{"compound": "monoclinic Ag2S3SiTeZn", "space_group": "#8", "method": "r2SCAN", "lattice thermal conductivity in its best direction at 300 K by the Boltzmann equation in r2SCAN [W/(m K)]": 1.10}
{"compound": "BaCaGe", "space_group": "Pnma", "method": "r2SCAN", "lattice thermal conductivity in its best direction at 300 K by the Boltzmann equation in r2SCAN [W/(m K)]": 1.49}
{"compound": "trigonal Ge3Se2Te", "space_group": "#156", "method": "r²SCAN+rVV10", "lattice thermal conductivity in its best direction at 300 K by the Boltzmann equation in r2SCAN [W/(m K)]": 2.55}
{"compound": "rhombohedral Lu3O6Y", "space_group": "#146", "system": "temperature: 300", "method": "r2SCAN", "lattice thermal conductivity in its best direction at 300 K by the Boltzmann equation in r2SCAN [W/(m K)]": 11.66, "mean lattice thermal conductivity with one isotope of each element at 300 K by the Boltzmann equation in r2SCAN [W/(m K)]": 11.42, "share of the heat-carrying phonons' scattering that is by four-phonon collisions at 300 K by the Boltzmann equation in r2SCAN [%]": 3.0, "free path beyond which half of the heat is carried at 300 K by the Boltzmann equation in r2SCAN [nm]": 130.5, "lattice thermal conductivity along a at 300 K by the Boltzmann equation in r2SCAN [W/(m K)]": 11.66, "lattice thermal conductivity along b at 300 K by the Boltzmann equation in r2SCAN [W/(m K)]": 11.66}